| formula | space group | method | result |
|---|---|---|---|
| AlZr2As | Amm2 | r2SCAN meta-GGA | Zr 4d projected DOS at the Fermi level (states/eV per Zr atom) 0.45; Al 3p projected DOS at the Fermi level (states/eV per Al atom) 0.077; As 4s projected DOS at the Fermi level (states/eV per As atom) 0.006; As 4p projected DOS at the Fermi level (states/eV per As atom) 0.050 |
| Y6PSe3S2 | C2/m | r2SCAN meta-GGA | Y 4d projected DOS at the Fermi level (states/eV per Y atom) 0.63; P 3p projected DOS at the Fermi level (states/eV per P atom) 0.051; Se 4p projected DOS at the Fermi level (states/eV per Se atom) 0.075; S 3p projected DOS at the Fermi level (states/eV per S atom) 0.049 |
| In3CoTi12 | P4/mmm | r2SCAN meta-GGA | Ti 3d projected DOS at the Fermi level (states/eV per Ti atom) 0.82; Co 3d projected DOS at the Fermi level (states/eV per Co atom) 0.27; In 5s projected DOS at the Fermi level (states/eV per In atom) 0.015; In 5p projected DOS at the Fermi level (states/eV per In atom) 0.16 |
| Sn3TeSe3 | P21/m | r2SCAN+rVV10 | Sn 5s projected DOS at the Fermi level (states/eV per Sn atom) 0.19; Sn 5p projected DOS at the Fermi level (states/eV per Sn atom) 0.11; Te 5s projected DOS at the Fermi level (states/eV per Te atom) 0.009; Te 5p projected DOS at the Fermi level (states/eV per Te atom) 0.29; Se 4p projected DOS at the Fermi level (states/eV per Se atom) 0.29 |
| Al13Fe2 | P-1 | r2SCAN meta-GGA | Fe 3d projected DOS at the Fermi level (states/eV per Fe atom) 0.88; Al 3p projected DOS at the Fermi level (states/eV per Al atom) 0.20 |
| In2Rh3Mg2 | R-3m | r2SCAN meta-GGA | Rh 4d projected DOS at the Fermi level (states/eV per Rh atom) 0.42; In 5s projected DOS at the Fermi level (states/eV per In atom) 0.059; In 5p projected DOS at the Fermi level (states/eV per In atom) 0.33 |
| Rb3SnSb3 | Cm | r2SCAN+rVV10 | Sn 5s projected DOS at the Fermi level (states/eV per Sn atom) 0.002; Sn 5p projected DOS at the Fermi level (states/eV per Sn atom) 0.010; Sb 5s projected DOS at the Fermi level (states/eV per Sb atom) 0.003; Sb 5p projected DOS at the Fermi level (states/eV per Sb atom) 0.026 |
| Y3RuIn5 | P-62m | r2SCAN meta-GGA | Y 4d projected DOS at the Fermi level (states/eV per Y atom) 0.55; Ru 4d projected DOS at the Fermi level (states/eV per Ru atom) 0.81; In 5s projected DOS at the Fermi level (states/eV per In atom) 0.030; In 5p projected DOS at the Fermi level (states/eV per In atom) 0.33 |
| RuFeP | P4/nmm | r2SCAN meta-GGA | Fe 3d projected DOS at the Fermi level (states/eV per Fe atom) 0.39; Ru 4d projected DOS at the Fermi level (states/eV per Ru atom) 0.37; P 3p projected DOS at the Fermi level (states/eV per P atom) 0.078 |
| Ga3Au4MgLa2 | P-4m2 | r2SCAN meta-GGA | La 5d projected DOS at the Fermi level (states/eV per La atom) 1.09; La 4f projected DOS at the Fermi level (states/eV per La atom) 0.11; Au 5d projected DOS at the Fermi level (states/eV per Au atom) 0.11; Ga 4s projected DOS at the Fermi level (states/eV per Ga atom) 0.044; Ga 4p projected DOS at the Fermi level (states/eV per Ga atom) 0.59 |
| Ga3AuY2 | P3m1 | r2SCAN meta-GGA | Y 4d projected DOS at the Fermi level (states/eV per Y atom) 0.34; Au 5d projected DOS at the Fermi level (states/eV per Au atom) 0.048; Ga 4s projected DOS at the Fermi level (states/eV per Ga atom) 0.019; Ga 4p projected DOS at the Fermi level (states/eV per Ga atom) 0.12 |
| SnCu2La2Si | P-6m2 | r2SCAN meta-GGA | La 5d projected DOS at the Fermi level (states/eV per La atom) 0.74; La 4f projected DOS at the Fermi level (states/eV per La atom) 0.035; Cu 3d projected DOS at the Fermi level (states/eV per Cu atom) 0.065; Sn 5s projected DOS at the Fermi level (states/eV per Sn atom) 0.004; Sn 5p projected DOS at the Fermi level (states/eV per Sn atom) 0.19; Si 3p projected DOS at the Fermi level (states/eV per Si atom) 0.14 |
| Nb2AuAgSe4 | P-3m1 | r2SCAN meta-GGA | Ag 4d projected DOS at the Fermi level (states/eV per Ag atom) 0.010; Au 5d projected DOS at the Fermi level (states/eV per Au atom) 0.014; Nb 4d projected DOS at the Fermi level (states/eV per Nb atom) 0.34; Se 4p projected DOS at the Fermi level (states/eV per Se atom) 0.033 |
| CoO2 | C2/m | r2SCAN+U | Co 3d projected DOS at the Fermi level (states/eV per Co atom) 0.15; O 2p projected DOS at the Fermi level (states/eV per O atom) 0.13 |
| Rh5CuAl6 | Immm | r2SCAN meta-GGA | Rh 4d projected DOS at the Fermi level (states/eV per Rh atom) 0.37; Cu 3d projected DOS at the Fermi level (states/eV per Cu atom) 0.11; Al 3p projected DOS at the Fermi level (states/eV per Al atom) 0.18 |
| YMo6Se4S4 | P1 | r2SCAN meta-GGA | Y 4d projected DOS at the Fermi level (states/eV per Y atom) 0.16; Mo 4d projected DOS at the Fermi level (states/eV per Mo atom) 0.84; Se 4p projected DOS at the Fermi level (states/eV per Se atom) 0.25; S 3p projected DOS at the Fermi level (states/eV per S atom) 0.24 |
| Pd3TaTi2 | Cmmm | r2SCAN meta-GGA | Ti 3d projected DOS at the Fermi level (states/eV per Ti atom) 1.04; Ta 5d projected DOS at the Fermi level (states/eV per Ta atom) 1.26; Pd 4d projected DOS at the Fermi level (states/eV per Pd atom) 0.27 |
| Mo3Sr4O10 | Immm | r2SCAN+U | Sr 4d projected DOS at the Fermi level (states/eV per Sr atom) 0.018; Mo 4d projected DOS at the Fermi level (states/eV per Mo atom) 0.42; O 2p projected DOS at the Fermi level (states/eV per O atom) 0.060 |
| CoCl3F4 | P-1 | r2SCAN+U+rVV10 | Co 3d projected DOS at the Fermi level (states/eV per Co atom) 0.090; Cl 3p projected DOS at the Fermi level (states/eV per Cl atom) 0.39; F 2p projected DOS at the Fermi level (states/eV per F atom) 0.062 |
| Ca2Pd3Ga9 | C2/c | r2SCAN meta-GGA | Ca 3d projected DOS at the Fermi level (states/eV per Ca atom) 0.18; Pd 4d projected DOS at the Fermi level (states/eV per Pd atom) 0.083; Ga 4s projected DOS at the Fermi level (states/eV per Ga atom) 0.031; Ga 4p projected DOS at the Fermi level (states/eV per Ga atom) 0.13 |
| Fe4WZr | F-43m | r2SCAN meta-GGA | Zr 4d projected DOS at the Fermi level (states/eV per Zr atom) 0.77; W 5d projected DOS at the Fermi level (states/eV per W atom) 2.06; Fe 3d projected DOS at the Fermi level (states/eV per Fe atom) 0.58 |
| Ga4Pd13Y6 | Im-3m | r2SCAN meta-GGA | Y 4d projected DOS at the Fermi level (states/eV per Y atom) 0.57; Pd 4d projected DOS at the Fermi level (states/eV per Pd atom) 0.15; Ga 4s projected DOS at the Fermi level (states/eV per Ga atom) 0.039; Ga 4p projected DOS at the Fermi level (states/eV per Ga atom) 0.59 |
| Ga2Pd4MgLa | R-3m | r2SCAN meta-GGA | La 5d projected DOS at the Fermi level (states/eV per La atom) 0.82; La 4f projected DOS at the Fermi level (states/eV per La atom) 0.080; Pd 4d projected DOS at the Fermi level (states/eV per Pd atom) 0.20; Ga 4s projected DOS at the Fermi level (states/eV per Ga atom) 0.071; Ga 4p projected DOS at the Fermi level (states/eV per Ga atom) 0.49 |
| MnVSi | P-62m | r2SCAN meta-GGA | V 3d projected DOS at the Fermi level (states/eV per V atom) 1.07; Mn 3d projected DOS at the Fermi level (states/eV per Mn atom) 0.68; Si 3p projected DOS at the Fermi level (states/eV per Si atom) 0.11 |
| Ga5ZnSr2 | Cmcm | r2SCAN meta-GGA | Sr 4d projected DOS at the Fermi level (states/eV per Sr atom) 0.34; Zn 3d projected DOS at the Fermi level (states/eV per Zn atom) 0.007; Ga 4s projected DOS at the Fermi level (states/eV per Ga atom) 0.022; Ga 4p projected DOS at the Fermi level (states/eV per Ga atom) 0.24 |
| SnZnAu4Mg2 | R-3m | r2SCAN meta-GGA | Au 5d projected DOS at the Fermi level (states/eV per Au atom) 0.052; Zn 3d projected DOS at the Fermi level (states/eV per Zn atom) 0.006; Sn 5s projected DOS at the Fermi level (states/eV per Sn atom) 0.065; Sn 5p projected DOS at the Fermi level (states/eV per Sn atom) 0.42 |
| Sn2Ir2La | I4/mmm | r2SCAN meta-GGA | La 5d projected DOS at the Fermi level (states/eV per La atom) 0.66; La 4f projected DOS at the Fermi level (states/eV per La atom) 0.11; Ir 5d projected DOS at the Fermi level (states/eV per Ir atom) 0.80; Sn 5s projected DOS at the Fermi level (states/eV per Sn atom) 0.044; Sn 5p projected DOS at the Fermi level (states/eV per Sn atom) 0.32 |
| CuZrB | Cmcm | r2SCAN meta-GGA | Zr 4d projected DOS at the Fermi level (states/eV per Zr atom) 0.52; Cu 3d projected DOS at the Fermi level (states/eV per Cu atom) 0.067; B 2p projected DOS at the Fermi level (states/eV per B atom) 0.081 |
| La2RuGa12 | P4/nbm | r2SCAN meta-GGA | La 5d projected DOS at the Fermi level (states/eV per La atom) 0.34; La 4f projected DOS at the Fermi level (states/eV per La atom) 0.094; Ru 4d projected DOS at the Fermi level (states/eV per Ru atom) 0.61; Ga 4s projected DOS at the Fermi level (states/eV per Ga atom) 0.030; Ga 4p projected DOS at the Fermi level (states/eV per Ga atom) 0.17 |
| IrNi3Y3 | Cmcm | r2SCAN meta-GGA | Y 4d projected DOS at the Fermi level (states/eV per Y atom) 0.63; Ni 3d projected DOS at the Fermi level (states/eV per Ni atom) 0.42; Ir 5d projected DOS at the Fermi level (states/eV per Ir atom) 0.51 |
| Ga12NiNd2 | P4/nbm | r2SCAN meta-GGA | Nd 5d projected DOS at the Fermi level (states/eV per Nd atom) 0.33; Ni 3d projected DOS at the Fermi level (states/eV per Ni atom) 0.31; Ga 4s projected DOS at the Fermi level (states/eV per Ga atom) 0.050; Ga 4p projected DOS at the Fermi level (states/eV per Ga atom) 0.15 |
| GaZnHf2 | P4/mmm | r2SCAN meta-GGA | Hf 5d projected DOS at the Fermi level (states/eV per Hf atom) 1.02; Zn 3d projected DOS at the Fermi level (states/eV per Zn atom) 0.013; Ga 4s projected DOS at the Fermi level (states/eV per Ga atom) 0.013; Ga 4p projected DOS at the Fermi level (states/eV per Ga atom) 0.24 |